Simulation summary

crystal	space group	theory	result
delafossite CuGaO2	-	r2SCAN, harmonic	ratio of the lowest phonon gap's upper edge to its lower (1 if there is no gap) by r2SCAN 1.11; top of the phonon spectrum by r2SCAN 767 cm⁻¹; lowest optical phonon at Γ (negative if imaginary) by r2SCAN 133 cm⁻¹
monoclinic K2W3O9(TeO3)	P21/c	r2SCAN, harmonic	ratio of the lowest phonon gap's upper edge to its lower (1 if there is no gap) by r2SCAN 1.18; top of the phonon spectrum by r2SCAN 984 cm⁻¹; lowest optical phonon at Γ (negative if imaginary) by r2SCAN 37 cm⁻¹; mean frequency of Te's vibrations by r2SCAN 184 cm⁻¹; root-mean-square displacement of Te along one axis at 298 K by r2SCAN 0.086 Å; root-mean-square displacement of Te along one axis at 0 K by r2SCAN 0.0349 Å